Computed values

Task: estimate the r2SCAN result for Sc and Se on each other's sites in Sc2 Se3 in Fddd, #70 (charge: 0) (remark: ends as another defect, in which an exchanged atom lies far from the site that it was given).
Answer: energy to exchange two nearby atoms 6.58 eV

Q: What does r2SCAN give for Ca1 Zn5 Zr4 in P4/mmm, #123?
A: The permittivity at 633 nm (ε1) is 4.1 and the permittivity at 633 nm (ε2) is 23.

Q: What does r2SCAN give for Co1 Y8 Zn2 in C2/m, #12?
A: The field gradient Vzz (Co) is -1.67 ×10²¹ V/m², the field gradient's asymmetry (Co) is 0.57, the quadrupole coupling size (Co) is 16.9 MHz, the highest NQR line (Co) is 3.51 MHz, the field gradient Vzz (Zn) is -4.20 ×10²¹ V/m² and the field gradient's asymmetry (Zn) is 0.59.

Q: What does HSE06 give for Ga1 O6 Sm3 in Cmc21, #36 (remark: 4f levels left out)?
A: The calculated band gap is 5.34 eV.

Q: What does r2SCAN give for La3 Sc2 in R-3m, #166?
A: The shear modulus is 20.1 GPa, the Young's modulus is 49.5 GPa, the Poisson ratio is 0.23, the density is 5.27 g/cm³, the hydrostatic bulk modulus is 30.6 GPa and the universal anisotropy index is 1.8.

Task: estimate the r2SCAN result for I12 Na1 Os1 Sc6 in R-3, #148.
Answer: density 4.80 g/cm³, energy above competing phases 24 meV/atom and cohesive energy 3.71 eV/atom

Q: What does r2SCAN give for the (103) facet of N2 Sb1 U2 in I4/mmm, #139 (terminated by N over U2Sb)?
A: The moment within spheres of topmost atoms (U) is 1.40 μB.

Q: What does r2SCAN give for Pd4 Zn5 Zr1 in P4/mmm, #123?
A: The electrons per atom (filled shells, Zr 4d) is 3.5, the band centre from the Fermi level (filled shells, Zr 4d) is -1.62 eV, the electrons per atom (filled shells, Pd 4d) is 9.6, the band centre from the Fermi level (filled shells, Pd 4d) is -3.28 eV, the electrons per atom (filled shells, Zn 3d) is 10 and the band centre from the Fermi level (filled shells, Zn 3d) is -7.41 eV.